## HfZrN2 (space group P-6m2)
SevenNet-0 (machine-learned potential) results
unit cell volume (4 atoms): 47.94 Å³

## Mg2HgZnTe4 (space group R3m)
GGA-PBEsol results
unit cell volume (hexagonal axes): 774.8 Å³
number of formula units Z: 3
volume per atom: 32.28 Å³

## Sr2ZnO3 (space group Pnma)
rigid-ion Morse (force field) results
conventional cell volume: 353.8 Å³
number of formula units Z: 4
volume per atom: 14.74 Å³

## Cd$_{2}$NF (space group Fd$\bar{3}$m)
PET-MAD-S 1.6 (machine-learned potential) results
cell volume V: 920.4 Å³
number of atoms in the cell: 64
volume per atom: 14.38 Å³

## Ni$_{9}$Fe$_{3}$Ta$_{4}$ (space group P$\bar{6}$m2)
GGA-PBE results
unit cell volume (Z = 1): 196.5 Å³

## GdGeSbO$_{6}$ (space group P312)
r²SCAN results
unit cell volume: 111.9 Å³
number of formula units Z: 1

## Hf$_{3}$Sr$_{2}$O$_{8}$ (space group C2/m)
SevenNet-l3i5 (machine-learned potential) results
cell volume V (Z = 2): 400.0 Å³

## InKCs$_{2}$BrCl$_{3}$ (space group Pm)
GGA-PBEsol results
conventional cell volume (8 atoms): 293.4 Å³
volume per atom: 36.68 Å³

## AlZnCu$_{4}$TiSc (space group P4/mmm)
rMS-RPBEl results
conventional cell volume: 112.2 Å³
number of atoms in the cell: 8

## MoTi$_{2}$ZrGe$_{2}$ (space group P4mm)
r²SCAN results
cell volume: 99.88 Å³
number of formula units Z: 1

## PtLaSn$_{2}$ (space group Cmcm)
BEEF-vdW results
conventional cell volume: 403.1 Å³
number of formula units Z: 4
volume per atom: 25.19 Å³

## IrZr$_{2}$Hf$_{3}$Sb$_{3}$ (space group P6$_{3}$/mcm)
GGA-PBE results
conventional cell volume (Z = 2): 382.0 Å³

## PtIrBa$_{2}$O$_{6}$ (space group Fm$\bar{3}$m)
PET-OMat-S (machine-learned potential) results
remark: not the ground state
cell volume (Z = 4): 559.1 Å³

## Fe$_{3}$LiCl$_{9}$ (space group Cc)
r2SCAN+U+rVV10 results
unit cell volume: 1438 Å³
number of atoms in the cell: 52
volume per atom: 27.65 Å³

## Ta$_{2}$F (space group C2/m)
PW91 results
unit-cell volume (Z = 2): 97.51 Å³

## Pb$_{2}$Ca (space group P6$_{3}$/mmc)
r2SCAN+SOC results
cell volume (Z = 2): 192.8 Å³
volume per atom: 32.13 Å³

## PbPd$_{3}$ (space group R$\bar{3}$m)
AM05 results
cell volume V (hexagonal axes, Z = 3): 198.1 Å³

## Mg3ZnCd2Te6 (space group Cm)
WC results
conventional cell volume (Z = 2): 795.9 Å³

## InNi$_{2}$BiO$_{6}$ (space group R3)
r2SCAN+U results
cell volume (hexagonal axes): 347.4 Å³
number of formula units Z: 3

## MgMn6Zn2Sn4 (space group Amm2)
r²SCAN results
conventional cell volume: 472.4 Å³
number of atoms in the cell: 26
volume per atom: 18.17 Å³

## IrW$_{3}$ (space group Pm$\bar{3}$n)
HSE results
unit cell volume: 123.3 Å³
number of atoms in the cell: 8

## InAgMg$_{2}$Ba (space group I4mm)
r2SCAN+SOC results
unit cell volume (10 atoms): 283.9 Å³

## AgPt (space group Fd$\bar{3}$m)
PET-MAD-S 1.6 (machine-learned potential) results
conventional cell volume (Z = 16): 514.1 Å³
volume per atom: 16.07 Å³

## hcp In
SCAN results
unit cell volume: 51.92 Å³
number of atoms in the cell: 2

## YTi2Rh3 (space group P4/mmm)
PET-OMAD-S (machine-learned potential) results
cell volume V: 96.25 Å³
number of atoms in the cell: 6

## TaScO$_{4}$ (space group I$\bar{4}$m2)
GGA-PBE results
unit-cell volume: 161.4 Å³
number of atoms in the cell: 12
volume per atom: 13.45 Å³

## ZrLaNO$_{2}$ (space group Pmma)
r²SCAN results
unit cell volume: 144.4 Å³
number of formula units Z: 2

## Ca$_{4}$K$_{4}$AsP$_{3}$ (space group I4mm)
r²SCAN results
cell volume: 765.6 Å³
number of formula units Z: 2

## SiGe (space group R$\bar{3}$m)
r²SCAN results
unit-cell volume (hexagonal axes): 255.9 Å³
number of atoms in the cell: 12

## Pt4InGa3Ge4 (space group P-43m)
mBEEF results
unit cell volume: 212.9 Å³
number of formula units Z: 1

## HgSbP (space group P3m1)
r2SCAN+rVV10 results
volume of the unit cell: 71.82 Å³
number of formula units Z: 1
volume per atom: 23.94 Å³

## YMgAl (space group Imma)
HSE results
volume of the unit cell: 273.4 Å³
number of formula units Z: 4